cubic PdInTe [F-43m] by r2SCAN → density of states at the Fermi level with spin-orbit coupling 0.49 per eV per atom